1. Rb₃BiAs₂O₈ (P-3m1): DFT-r2SCAN energy above hull 18 meV/atom, cohesive energy 4.05 eV/atom, density 4.97 g/cm³, formation energy with spin-orbit coupling -1.650 eV/atom
2. a-SiC:H (41 at.% Si, 27 at.% C and 32 at.% H, density 2.045 g/cm³): r2SCAN+rVV10 (remark: a learned potential made the glass; the alloy has partly unmixed; this method failed its lab check; its conductivities tend to be low) Allen-Feldman thermal conductivity (600 K) 0.777 W/(m K)
3. VSc₂C₂(010) (C2/c), d_slab = 4.8 Å: DFT-PBEsol work function 2.89 eV
4. Al₅Ag₂Sr (Immm): DFT-r2SCAN colour CIELAB (L*) 84, colour CIELAB (a*) -4, colour CIELAB (b*) -1, colour CIELAB (C*) 4
5. CrNiK₂Se₄ (Fddd): r2SCAN+rVV10 spin polarisation at Fermi level -100 %
6. amorphous Si82Zr18 oxynitride with 67% N: r2SCAN+rVV10 (remark: a learned potential made the glass) density 3.426 g/cm³, Young's modulus 174.103 GPa, mean coordination of the cations 4.290, mean bond length 1.815 Å, formation energy -1.736 eV/atom
7. Co₂STe (P-4m2): SCAN (remark: doubtful: the cell isn't fully relaxed) density of states within about 0.2 eV of the Fermi level 0.705 states/eV per atom, mean Fermi velocity 2.918 10⁵ m/s
8. Zn4Ta2O9 (P-3c1), (10-11) surface, ending in O (out of 3 O) over Zn (out of Zn2Ta), O, 2 O, ZnTa (out of Zn2Ta), 2 O (out of 3 O) and Zn2Ta: DFT-r2SCAN surface energy 0.97 J/m2